DFT results

According to r2SCAN, NbGaPd<sub>2</sub> [F222] has a calculated band gap of 0.0 eV.
At the HSE06 level, Cu2PS4 [I-42m] (+1.2% biaxial strain in the (001) plane) shows a calculated band gap of 0.0 eV.
At the r2SCAN level, Y<sub>2</sub>V<sub>2</sub>O<sub>7</sub> [Fd-3m] shows a calculated band gap of 0.0 eV.
According to HSE06+D3(BJ), C<sub>26</sub>H<sub>17</sub>I<sub>2</sub>NO<sub>4</sub> [P-1] has a calculated band gap of 3.9 eV.